AgNbS3 (Cmcm), holes
functional: r²SCAN + SOC
remark: The undoped crystal's own electrons and holes change the coefficient by 10 μV/K or more up to 10¹⁹ per cm³ at 300 K, up to 10²⁰ at 600 K and up to 10²⁰ at 900 K, and the second set's often at heavier doping and lower temperature too. Those values hang on the overlap, and on giving electrons and holes the same relaxation time. r2SCAN can close a real gap. HSE06 gives these bands a gap of 0.29 eV
maximum power factor per unit relaxation time (PF/τ) at room temperature: 3.2 ×10¹⁰ W/(m K² s)
maximum power factor per unit relaxation time (PF/τ) at 600 K: 12 ×10¹⁰ W/(m K² s)
maximum power factor per unit relaxation time (PF/τ) at 900 K: 24 ×10¹⁰ W/(m K² s)

Pt5AgP2 (Immm)
functional: r²SCAN
small-sphere absorption in water over the 400–700 nm range: 16 μm²/μm³
small-sphere absorption in water over the 700–1350 nm range: 5.1 μm²/μm³

Li2IrBr4Cl2 (P-1)
functional: r²SCAN+D3(BJ)
D_calc: 4.833 g/cm^3
average nearest-neighbor distance: 2.433 Å
lattice constant a: 6.357 Å
lattice constant b: 6.368 Å
c: 6.852 Å
mean bond length at the Cl site for 3-fold coordination: 2.432 Å

SrCoRhO6 (P1)
functional: r²SCAN+U
largest sphere-integrated spin magnetic moment: 1.05 μ_B

MgRh2Al (Fm-3m)
functional: PBEsol+DMFT
theoretical band gap: 0.0 eV

BaMg2F6 (P4/mmm)
functional: r²SCAN
mean atomic volume: 14 Å³ per atom

Sc2Zn2O5 (P-3m1), (10-10) surface, 5.5 Å film
functional: optPBE-vdW
theoretical direct gap E_g,dir: 2.118 eV

Nb2P (Pnma)
functional: GGA-PBEsol
ΔE_f: -0.9 eV per atom